Simulation summary

At the r2SCAN+U level, NiMnO2(OH) (space group Cmc2_1) shows a volume of the conventional unit cell of 221.3 Å³, a number of atoms in the cell of 24 and a volume per atom of 9.220 Å³.
At the r2SCAN meta-GGA level, Ir3Sn4 (space group Pnma) shows a volume of the conventional unit cell (28 atoms) of 550.8 Å³ and a volume per atom of 19.67 Å³.